{"formula": "2H-AlN", "xc": "DFT (PBE)", "unit cell volume [Å³]": 42.50, "number of formula units Z": 2, "volume per atom [Å³]": 10.62}
{"formula": "NbAl", "sg": "P4/nmm", "xc": "r2SCAN+SOC", "cell volume [Å³]": 69.16, "number of formula units Z": 2}
{"formula": "Ba2Au3Al4As", "sg": "P-4m2", "xc": "r2SCAN+SOC", "unit-cell volume (Z = 1) [Å³]": 225.6}
{"formula": "CuZrO3", "sg": "P21/c", "xc": "DFT (r2SCAN)", "unit cell volume [Å³]": 228.2, "number of atoms in the cell": 20}